DFT results

[GGA-PBEsol] orthorhombic cerium iron cobalt phosphide (Ce2FeCo3P4) (C222) (remark: another spin order may be lower): total spin moment = 1.84 μB/formula unit
[r²SCAN] tetragonal lithium silver chromium oxide (LiAg2CrO3) (P42/mnm): total spin moment = 0.00 μB/formula unit
[r2SCAN+rVV10] monoclinic thallium silver uranium sulfide (Tl3AgU2S6) (C2/m): total spin moment = 0.00 μB/formula unit
[r²SCAN] rhombohedral BaCaFeO6Ru (R3): total spin moment = 0.00 μB/formula unit
[PBE+U] orthorhombic potassium nickel aluminum fluoride (K2NiAlF7) (Imma): total spin moment = 0.00 μB/formula unit
[RPBE] corundum-type O3V2 (R-3c) (remark: in its own antiferromagnetic order): total spin moment = 0.00 μB/formula unit
[r²SCAN] CuBO2 (R-3m): total spin moment = 0.00 μB/formula unit
[rev-vdW-DF2] orthorhombic NaSn intermetallic (Cmcm): total spin moment = 0.00 μB/formula unit
[r²SCAN] trigonal barium gold tungsten oxide (Ba4Au2WO6) (P-3m1): total spin moment = 0.00 μB/formula unit
[r2SCAN+rVV10] Cs2ZnTiSe4 (Fddd): total spin moment = 0.00 μB/formula unit
[r2SCAN+rVV10] C15 GdRh2: total spin moment = 7.03 μB/formula unit
[HSE] trigonal calcium magnesium iron oxide (Ca3MgFe2O9) (P-3m1): total spin moment = 0.00 μB/formula unit
[GGA-PBEsol] cubic WNi3 intermetallic (Pm-3m) (remark: another spin order may be lower): total spin moment = 1.58 μB/formula unit
[HSE06+D3] monoclinic cesium potassium tungsten sulfide (Cs3KW2S8) (C2/c): total spin moment = 0.00 μB/formula unit
[r2SCAN+U] trigonal zinc nickel palladium fluoride (ZnNiPdF6) (P-31c): total spin moment = 0.00 μB/formula unit
[r²SCAN] rhombohedral scandium aluminum tungsten oxide (Sc2Al4WO12) (R-3): total spin moment = 0.00 μB/formula unit